When tetragonal Ge3 Mo1 W4 (I4/mcm) is calculated with PBEsol, the volume of the unit cell is 476.6 Å³, the number of formula units Z is 4 and the volume per atom is 14.89 Å³. We ran MACE-MPA-0 (machine-learned potential) on rhombohedral Ni2 Ru6 Sc1 Y3 (R3m) and found that its volume of the unit cell (hexagonal axes, Z = 3) is 616.1 Å³ and its volume per atom is 17.11 Å³.